DFT results

Within r2SCAN meta-GGA, the Mössbauer signal from 155Gd nuclei in V2GdLaO8 (space group I-4m2, No. 119) is found to have an isomer shift δ at the Gd site referred to a source embedded in SmPd3 of 0.63 mm/s, a nuclear quadrupole coupling constant of gadolinium of 0.58 mm/s, an electric field gradient (EFG) Vzz at gadolinium nuclei of 1.33 ×10²¹ V/m² and an EFG asymmetry (Gd) of 0.00.
Within r2SCAN meta-GGA, the Mössbauer signal from 155Gd nuclei in Os2GdSi2 (space group I4/mmm, No. 139) is found to have an isomer shift δ at the Gd site referred to a source embedded in SmPd3 of 0.49 mm/s, a nuclear quadrupole coupling constant of gadolinium of -8.75 mm/s, an electric field gradient (EFG) Vzz at gadolinium nuclei of -19.9 ×10²¹ V/m² and an EFG asymmetry (Gd) of 0.00.